Q: What does DFT (r2SCAN) give for TlSc₃B₄O₁₂ (R32, No. 155) (at 300 K)?
A: The frequency ω at which the normalized cumulative κL of 100 nm grains reaches 50% is 120 1/cm and the frequency ω at which the normalized cumulative κL of 100 nm grains reaches 90% is 305 1/cm.

Q: What does r²SCAN+rVV10 give for Mn2HfTe4 (C2/m) (at 600 K)?
A: The frequency ω at which the normalized cumulative κL of 100 nm grains reaches 50% is 42 1/cm and the frequency ω at which the normalized cumulative κL of 100 nm grains reaches 90% is 108 1/cm.

Q: What does r²SCAN+rVV10 give for MnGe₂Te₄ (R3̄m, No. 166) (at 300 K)?
A: The frequency ω at which the normalized cumulative κL of 100 nm grains reaches 50% is 55 1/cm and the frequency ω at which the normalized cumulative κL of 100 nm grains reaches 90% is 81 1/cm.

Q: What does r²SCAN+U give for cobalt titanate (R3̄, No. 148) (at 300 K)?
A: The frequency ω at which the normalized cumulative κL of 100 nm grains reaches 50% is 107 1/cm and the frequency ω at which the normalized cumulative κL of 100 nm grains reaches 90% is 265 1/cm.

Q: What does DFT (r2SCAN) give for CaSi₂B₂O₈ (Pnma, No. 62) (at 300 K)?
A: The frequency ω at which the normalized cumulative κL of 100 nm grains reaches 50% is 100 1/cm and the frequency ω at which the normalized cumulative κL of 100 nm grains reaches 90% is 350 1/cm.

Q: What does DFT (r2SCAN) give for boron phosphide (R3̄m, No. 166) (at 600 K)?
A: The frequency ω at which the normalized cumulative κL of 100 nm grains reaches 50% is 269 1/cm and the frequency ω at which the normalized cumulative κL of 100 nm grains reaches 90% is 409 1/cm.

Q: What does DFT (r2SCAN) give for NiZrGe half-Heusler (at 300 K)?
A: The frequency ω at which the normalized cumulative κL of 100 nm grains reaches 50% is 132 1/cm and the frequency ω at which the normalized cumulative κL of 100 nm grains reaches 90% is 208 1/cm.

Q: What does r²SCAN+U give for MnO(SeO4) (C2/c) (at 600 K)?
A: The frequency ω at which the normalized cumulative κL of 100 nm grains reaches 50% is 92 1/cm and the frequency ω at which the normalized cumulative κL of 100 nm grains reaches 90% is 587 1/cm.

Q: What does r²SCAN+U give for DyNiSO₇H₃ (Pnma, No. 62) (at 300 K)?
A: The frequency ω at which the normalized cumulative κL of 100 nm grains reaches 50% is 56 1/cm and the frequency ω at which the normalized cumulative κL of 100 nm grains reaches 90% is 251 1/cm.

Q: What does DFT (r2SCAN) give for europium fluorochloride (P4/nmm, No. 129) (at 300 K)?
A: The frequency ω at which the normalized cumulative κL of 100 nm grains reaches 50% is 68 1/cm and the frequency ω at which the normalized cumulative κL of 100 nm grains reaches 90% is 243 1/cm.

Task: estimate the r²SCAN+U result for V₄O₇F₅ (P1, No. 1) (at 600 K).
Answer: frequency ω at which the normalized cumulative κL of 100 nm grains reaches 50% 97 1/cm and frequency ω at which the normalized cumulative κL of 100 nm grains reaches 90% 423 1/cm

Task: estimate the r²SCAN+U result for CrGeNbO₆ (P4₂nm, No. 102) (at 300 K).
Answer: frequency ω at which the normalized cumulative κL of 100 nm grains reaches 50% 128 1/cm and frequency ω at which the normalized cumulative κL of 100 nm grains reaches 90% 309 1/cm

Q: What does DFT (r2SCAN) give for HgCu₂SiS₄ (I4̄2m, No. 121) (at 300 K)?
A: The frequency ω at which the normalized cumulative κL of 100 nm grains reaches 50% is 39 1/cm and the frequency ω at which the normalized cumulative κL of 100 nm grains reaches 90% is 99 1/cm.

Q: What does DFT (r2SCAN) give for Na₂GeTeO₆ (P3̄1c, No. 163) (at 600 K)?
A: The frequency ω at which the normalized cumulative κL of 100 nm grains reaches 50% is 90 1/cm and the frequency ω at which the normalized cumulative κL of 100 nm grains reaches 90% is 285 1/cm.

Q: What does DFT (r2SCAN) give for Ga₂Zn₃CdAg₂S₈ (P1, No. 1) (at 300 K)?
A: The frequency ω at which the normalized cumulative κL of 100 nm grains reaches 50% is 38 1/cm and the frequency ω at which the normalized cumulative κL of 100 nm grains reaches 90% is 122 1/cm.

Q: What does DFT (r2SCAN) give for spinel manganese thiochromite (Fd3̄m, No. 227) (at 300 K)?
A: The frequency ω at which the normalized cumulative κL of 100 nm grains reaches 50% is 86 1/cm and the frequency ω at which the normalized cumulative κL of 100 nm grains reaches 90% is 197 1/cm.

Q: What does DFT (r2SCAN) give for BeCd₃S₄ (I4̄2m, No. 121) (at 300 K)?
A: The frequency ω at which the normalized cumulative κL of 100 nm grains reaches 50% is 48 1/cm and the frequency ω at which the normalized cumulative κL of 100 nm grains reaches 90% is 95 1/cm.

Q: What does DFT (r2SCAN) give for pyrochlore Tc₂Sm₂O₇ (at 300 K)?
A: The frequency ω at which the normalized cumulative κL of 100 nm grains reaches 50% is 71 1/cm and the frequency ω at which the normalized cumulative κL of 100 nm grains reaches 90% is 247 1/cm.

Task: estimate the r²SCAN+U result for FeY₃O₆ (Cmc2₁, No. 36) (at 300 K).
Answer: frequency ω at which the normalized cumulative κL of 100 nm grains reaches 50% 78 1/cm and frequency ω at which the normalized cumulative κL of 100 nm grains reaches 90% 227 1/cm

Q: What does DFT (r2SCAN) give for Rb2B12H12 (Fm-3) (at 300 K)?
A: The frequency ω at which the normalized cumulative κL of 100 nm grains reaches 50% is 40 1/cm and the frequency ω at which the normalized cumulative κL of 100 nm grains reaches 90% is 75 1/cm.

Task: estimate the DFT (r2SCAN) result for olivine-type ErNaGeO₄ (at 300 K).
Answer: frequency ω at which the normalized cumulative κL of 100 nm grains reaches 50% 69 1/cm and frequency ω at which the normalized cumulative κL of 100 nm grains reaches 90% 177 1/cm

Q: What does r²SCAN+rVV10 give for aluminum monoselenide (P6₃/mmc, No. 194) (at 300 K)?
A: The frequency ω at which the normalized cumulative κL of 100 nm grains reaches 50% is 85 1/cm and the frequency ω at which the normalized cumulative κL of 100 nm grains reaches 90% is 121 1/cm.

Q: What does DFT (r2SCAN) give for ordered Ba₁.₅Ca₀.₅Sn (Ibam, No. 72) (at 600 K)?
A: The frequency ω at which the normalized cumulative κL of 100 nm grains reaches 50% is 30 1/cm and the frequency ω at which the normalized cumulative κL of 100 nm grains reaches 90% is 112 1/cm.

Q: What does DFT (r2SCAN) give for delta-Ho₂Si₂O₇ (Pnma, No. 62) (at 300 K)?
A: The frequency ω at which the normalized cumulative κL of 100 nm grains reaches 50% is 66 1/cm and the frequency ω at which the normalized cumulative κL of 100 nm grains reaches 90% is 169 1/cm.